formula, method, remark, result
Ia-3 Gd2O3(110) on R-3m CaCN2(01-12), r2SCAN+rVV10 with HSE06 band edges, 4f levels left out, valence band step from CaCN2 to Gd2O3 -1.64 eV; conduction band step from CaCN2 to Gd2O3 -1.10 eV
"ZnTe(110) (F-43m)/SrZnO2(001) (Pnma) junction, fit 2", r2SCAN+rVV10 with HSE06 band edges, -, valence band step from SrZnO2 to ZnTe 2.34 eV; conduction band step from SrZnO2 to ZnTe 0.520 eV
Fm-3m LaP(100) on R-3m AgInO2(01-12), r2SCAN+rVV10 with HSE06 band edges, -, valence band step from AgInO2 to LaP 1.81 eV; conduction band step from AgInO2 to LaP 0.27 eV
CdSe(0001)A (P6_3mc)/BaMg2P2(0001) (P-3m1) junction, r2SCAN+rVV10 with HSE06 band edges, -, valence band step from BaMg2P2 to CdSe -0.48 eV; conduction band step from BaMg2P2 to CdSe -0.77 eV